Simulation summary

r2SCAN predicts that Nb4Co5Bi5 in I-4 has an isochoric heat capacity (50 K) of 95 J/(mol K), an isochoric heat capacity (100 K) of 214 J/(mol K), an isochoric heat capacity (200 K) of 304 J/(mol K), an isochoric heat capacity (298 K) of 328 J/(mol K), an isochoric heat capacity (600 K) of 343 J/(mol K) and an isochoric heat capacity (1000 K) of 347 J/(mol K).